| Compound | Symmetry | Case | Theory | Remark | Result |
|---|---|---|---|---|---|
| rhombohedral RbTl₂InBr₆ | R3̄ | - | r2SCAN with spin–orbit coupling | - | VB spin splitting 0.00 meV; spin-splitting parameter α of the valence band 0.00 eV Å; spin-splitting energy ΔE (CB) 0.00 meV; CB spin-splitting coefficient α 0.00 eV Å |
| orthorhombic CuZrTiS₄ | Imma | - | r²SCAN | - | Bader volume averaged over Cu sites 13.7 Å^3; Bader volume averaged over Zr sites 12.5 Å^3; Bader volume averaged over Ti sites 9.5 Å^3; Bader volume averaged over S sites 24.3 Å^3 |
| Ba6MgIn5 | Cmmm | - | r²SCAN | - | magnetization M 0.0 Bohr magnetons per atom |
| triclinic Pd₁₃As₂ | P1̄ | - | r²SCAN | - | palladium 4d occupation number per atom 9.3; occupied Pd 4d band center relative to the Fermi level -2.57 eV; arsenic 4s occupation number per atom 1.6; occupied As 4s band center relative to the Fermi level -12.20 eV; arsenic 4p occupation number per atom 3.2; occupied As 4p band center relative to the Fermi level -5.22 eV |
| tetragonal AgCd₂GaTe₄ | I4̄2m | (001) facet, terminated by a half layer of Cd over 2 Te, from the bulk band edges | r2SCAN+rVV10 | - | surface electron affinity χ 4.1 eV |
| cubic Li₂AgSn | F4̄3m | (111) facet, terminated by a half layer of Li over Li and Sn and, on the other side, terminated by a half layer of Li over Ag | r²SCAN | - | mean surface excess energy per unit area 0.75 J/m²; mean surface stress (fxx + fyy)/2 (tension positive) -0.1 N/m |
| Ni₃₁Fe₃₀Co₈B₃₁ glass | - | - | r²SCAN | a learned potential made the glass | mass per unit volume 7.600 g/cm3; mean coordination number ⟨r⟩ 11.825; mean bond length 2.362 angstrom; formation energy per atom (E_form) -0.061 eV atom⁻¹ |
| orthorhombic Pd₂SnBi | Pmmn | (012) facet | r2SCAN+rVV10 | - | E_vac − EF 4.5 eV |